Computed values

Compound; Method; Remark; Result
Sr0.5Pb0.5Zr0.75Hf0.25O3/KNb0.5Ta0.5O3 heterostructure grown on KNb0.5Ta0.5O3(001); a dielectric-dependent hybrid+SOC; this method failed a lab check: barrier for electrons; conduction band offset (second layer relative to the first layer) -1.59 eV
Ge0.28125Si0.71875/Ge0.09375Si0.90625 heterostructure grown on Si(001); HSE06+SOC; -; "conduction band offset (second layer relative to the first layer) -0.064 eV; valence band offset (first layer relative to the second layer) 0.195 eV; theoretical E_g(first layer) 0.915 eV; theoretical E_g(second layer) 1.046 eV"
In0.375Ga0.625As0.3125P0.6875/Al0.75In0.25P heterostructure grown on GaAs(001); HSE06+SOC; -; "conduction band offset (second layer relative to the first layer) -0.107 eV; valence band offset (first layer relative to the second layer) 0.545 eV; theoretical E_g(first layer) 1.61 eV; theoretical E_g(second layer) 2.05 eV"
Pb0.5Sr0.5SnO3/LaScO3 heterostructure grown on LaScO3(001); a dielectric-dependent hybrid+SOC; this method failed a lab check: barrier for electrons; conduction band offset (second layer relative to the first layer) 2.405 eV
Al0.3125In0.6875P/Al0.75In0.25As heterostructure grown on GaAs(001); HSE06+SOC; -; "conduction band offset (second layer relative to the first layer) -0.080 eV; valence band offset (first layer relative to the second layer) -0.266 eV; theoretical E_g(first layer) 2.137 eV; theoretical E_g(second layer) 1.791 eV"
In0.75Al0.25As0.375Sb0.625/In0.6875Al0.3125As0.1875Sb0.8125 heterostructure grown on InAs0.3125Sb0.6875(001); HSE06+SOC; -; "conduction band offset (second layer relative to the first layer) 0.184 eV; valence band offset (first layer relative to the second layer) -0.021 eV; theoretical E_g(first layer) 0.279 eV; theoretical E_g(second layer) 0.443 eV"
InP0.375As0.625/InP heterostructure grown on InP(001); HSE06+SOC; -; "conduction band offset (second layer relative to the first layer) 0.294 eV; valence band offset (first layer relative to the second layer) 0.394 eV; theoretical E_g(first layer) 0.697 eV; theoretical E_g(second layer) 1.384 eV"
GaSb0.75As0.25/Al0.8125Ga0.1875As0.25Sb0.75 heterostructure grown on GaP0.1875Sb0.8125(001); HSE06+SOC; -; "conduction band offset (second layer relative to the first layer) 0.488 eV; valence band offset (first layer relative to the second layer) 0.360 eV; theoretical E_g(first layer) 0.578 eV; theoretical E_g(second layer) 1.43 eV"
Ga0.375Al0.625N/Ga0.75Al0.25N heterostructure grown on In0.125Al0.875N(0001); HSE06+SOC; -; "conduction band offset (second layer relative to the first layer) -0.466 eV; theoretical E_g(first layer) 4.459 eV; theoretical E_g(second layer) 3.776 eV"
Ge/Ge0.25Si0.75 heterostructure grown on Ge(001); HSE06+SOC; -; "conduction band offset (second layer relative to the first layer) -0.575 eV; valence band offset (first layer relative to the second layer) 0.396 eV; theoretical E_g(first layer) 0.716 eV; theoretical E_g(second layer) 0.537 eV"
AlAs/AlAs0.625Sb0.375 on GaAs(001); HSE06+SOC; -; "conduction band offset (second layer relative to the first layer) -0.0154 eV; valence band offset (first layer relative to the second layer) -0.773 eV; theoretical E_g(first layer) 1.97 eV; theoretical E_g(second layer) 1.18 eV"
Si0.28125Ge0.6875Sn0.03125/Si0.71875Ge0.28125 on Si0.75Ge0.25(001); HSE06+SOC; -; "conduction band offset (second layer relative to the first layer) -0.162 eV; valence band offset (first layer relative to the second layer) 0.528 eV; theoretical E_g(first layer) 0.650 eV; theoretical E_g(second layer) 1.02 eV"
GaSb/In0.875Ga0.125As0.625Sb0.375 heterostructure grown on GaSb(001); HSE06+SOC; a layer has next to no gap; "conduction band offset (second layer relative to the first layer) -0.751 eV; valence band offset (first layer relative to the second layer) 0.190 eV; theoretical E_g(first layer) 0.589 eV; theoretical E_g(second layer) 0.029 eV"
PbTiO3/Sr0.5Ba0.5TiO3 heterostructure grown on PbTiO3(001); a dielectric-dependent hybrid+SOC; this method failed a lab check: barrier for electrons; conduction band offset (second layer relative to the first layer) 0.017 eV
Si0.09375Ge0.90625/In0.4375Ga0.5625As0.0625P0.9375 on Ge(110); HSE06+SOC; this method failed a lab check: barrier for electrons; conduction band offset (second layer relative to the first layer) 0.212 eV
In0.375Ga0.625As0.875Sb0.125/Al0.9375Ga0.0625As0.5625Sb0.4375 heterostructure grown on InP(001); HSE06+SOC; -; "conduction band offset (second layer relative to the first layer) 0.807 eV; valence band offset (first layer relative to the second layer) 0.239 eV; theoretical E_g(first layer) 0.502 eV; theoretical E_g(second layer) 1.55 eV"
KSbO3/KNbO3 heterostructure grown on SrTiO3(001); a dielectric-dependent hybrid+SOC; this method failed a lab check: barrier for electrons; conduction band offset (second layer relative to the first layer) 1.918 eV
In0.4375Al0.125Ga0.4375P/In0.5Ga0.5P on GaAs(001); HSE06+SOC; -; "conduction band offset (second layer relative to the first layer) -0.141 eV; valence band offset (first layer relative to the second layer) -0.0478 eV; theoretical E_g(first layer) 2.13 eV; theoretical E_g(second layer) 1.94 eV"
AlSb0.8125P0.1875/Mg0.9375Hg0.0625Se heterostructure grown on InAs(110); HSE06+SOC; this method failed a lab check: barrier for electrons; conduction band offset (second layer relative to the first layer) -0.538 eV
Ga0.875Al0.125N/In0.125Al0.375Ga0.5N heterostructure grown on AlN(0001); HSE06+SOC; -; "conduction band offset (second layer relative to the first layer) -0.183 eV; theoretical E_g(first layer) 3.58 eV"
Zn0.375Mg0.625S0.8125Te0.1875/ZnTe0.0625Se0.9375 heterostructure grown on GaAs(001); HSE06+SOC; -; "conduction band offset (second layer relative to the first layer) -0.331 eV; valence band offset (first layer relative to the second layer) -0.530 eV; theoretical E_g(first layer) 3.040 eV; theoretical E_g(second layer) 2.180 eV"
ZnTe0.125S0.875/Zn0.875Hg0.125S heterostructure grown on ZnTe0.125S0.875(001); HSE06+SOC; -; "conduction band offset (second layer relative to the first layer) -0.310 eV; valence band offset (first layer relative to the second layer) 0.431 eV; theoretical E_g(first layer) 2.626 eV; theoretical E_g(second layer) 2.746 eV"
InAs/Hg0.3125Zn0.6875Se0.75Te0.25 heterostructure grown on Cd0.0625Mg0.9375Se(110); HSE06+SOC; this method failed a lab check: barrier for electrons; conduction band offset (second layer relative to the first layer) 0.187 eV
Ga0.6875In0.3125Sb/AlSb0.6875P0.3125 heterostructure grown on GaSb(001); HSE06+SOC; -; "conduction band offset (second layer relative to the first layer) 0.173 eV; valence band offset (first layer relative to the second layer) 0.631 eV; theoretical E_g(first layer) 0.351 eV; theoretical E_g(second layer) 1.156 eV"